## orthorhombic O$_3$VY
r2SCAN+U results
density: 5.53 g/cm³
energy above competing phases: -48 meV/atom